Calculated properties

Task: estimate the r2SCAN result for RbNaLiTlF6 (P2_1).
Answer: modulus of elasticity in shear 18 GPa and Young's modulus E 46 GPa

Task: estimate the r2SCAN result for SrB2O3F2 (P21).
Answer: modulus of elasticity in shear 63 GPa and Young's modulus E 156 GPa

Task: estimate the r2SCAN result for Mg2HfS4 (P4_122).
Answer: modulus of elasticity in shear 28.3 GPa, Young's modulus E 75.2 GPa, negative ratio of transverse to axial strain 0.33, ρ 3.93 g/cm³, bulk modulus B 72.5 GPa and elastic anisotropy (universal index) 0.95

Task: estimate the r2SCAN result for InGa2AlS6 (C2/c).
Answer: modulus of elasticity in shear 35.3 GPa, Young's modulus E 91.7 GPa, negative ratio of transverse to axial strain 0.30, ρ 3.86 g/cm³, bulk modulus B 75.3 GPa and elastic anisotropy (universal index) 1.2

Q: What does r2SCAN give for Ca2InSbN (P4/mmm)?
A: The modulus of elasticity in shear is 42.6 GPa, the Young's modulus E is 104 GPa, the negative ratio of transverse to axial strain is 0.22, the ρ is 4.95 g/cm³, the bulk modulus B is 61.9 GPa and the elastic anisotropy (universal index) is 0.03.

Q: What does r2SCAN+U give for V2O2F3 (P-1)?
A: The modulus of elasticity in shear is 62.6 GPa, the Young's modulus E is 159 GPa, the negative ratio of transverse to axial strain is 0.27, the ρ is 4.19 g/cm³, the bulk modulus B is 112 GPa and the elastic anisotropy (universal index) is 1.4.

Q: What does r2SCAN give for barium manganese arsenide (I4/mmm)?
A: The modulus of elasticity in shear is 29.7 GPa, the Young's modulus E is 74.3 GPa, the negative ratio of transverse to axial strain is 0.25, the ρ is 5.64 g/cm³, the bulk modulus B is 49.8 GPa and the elastic anisotropy (universal index) is 0.39.

Q: What does r2SCAN give for Na5MnS4 (Pmmn)?
A: The modulus of elasticity in shear is 9.4 GPa, the Young's modulus E is 25.5 GPa, the negative ratio of transverse to axial strain is 0.36, the ρ is 2.04 g/cm³, the bulk modulus B is 29.9 GPa and the elastic anisotropy (universal index) is 2.4.